r2SCAN predicts that NpTl3Br2F6 (space group P-3m1) has an effective density of valence states at 300 K of 8.4e+18 per cm³, a distance to the next valence band of its spin of 0.78 eV and a distance to the valence top of the other spin of 0.01 eV.
r2SCAN+U predicts that Rb2UBr4F2 (space group C2/m) has an effective density of valence states at 300 K of 9.5e+19 per cm³, a distance to the next valence band of its spin of 0.22 eV and a distance to the valence top of the other spin of 0.96 eV.